Simulation summary

MACE-MPA-0 (machine-learned potential) predicts that Ir3Au (R-3m) has a cell volume V (hexagonal axes) of 181.1 Å³ and a number of atoms in the cell of 12.
HSE predicts that ordered Zn$_{0.5}$Mg$_{0.25}$Cd$_{0.25}$S$_{0.75}$Se$_{0.25}$ (Pm) has a volume of the conventional unit cell of 181.4 Å³ and a number of atoms in the cell of 8.
r²SCAN predicts that SrZn2GaGe (Imm2) has a volume of the unit cell of 201.0 Å³ and a number of formula units Z of 2.
r²SCAN predicts that Cd1 Cu2 Te4 Ti1 (I-42m, No. 121) has a volume of the unit cell of 463.6 Å³, a number of formula units Z of 2 and a volume per atom of 28.97 Å³.
B3LYP gives EuGa2Se4 (Fddd) a volume of the unit cell of 6411 Å³, a number of formula units Z of 32 and a volume per atom of 28.62 Å³.
r²SCAN gives YBaGe$_2$ (Cmcm) a cell volume V of 901.1 Å³, a number of atoms in the cell of 32 and a volume per atom of 28.16 Å³.
GGA-PBEsol gives Sn$_5$C$_3$ (P$\bar{4}$3m) a unit cell volume of 160.3 Å³ and a number of formula units Z of 1.
CHGNet 0.3.0 (machine-learned potential) gives Cd$_3$SeTe$_2$ (P$\bar{3}$m1) a cell volume V (Z = 1) of 163.2 Å³.
PET-MAD-S 1.6+D3(BJ) (machine-learned potential) predicts that cubic perovskite potassium tantalum oxide has a unit cell volume (5 atoms) of 63.20 Å³.
HSE gives CrMoTa$_2$N$_4$ (P$\bar{6}$m2) a unit cell volume (8 atoms) of 77.78 Å³.
r²SCAN predicts that Mo$_5$Nb (P4/mmm) has a cell volume of 95.94 Å³ and a number of formula units Z of 1.
r²SCAN predicts that Ag1 Bi1 Cl2 Se1 (Cmcm, No. 63) has a unit-cell volume (20 atoms) of 516.0 Å³.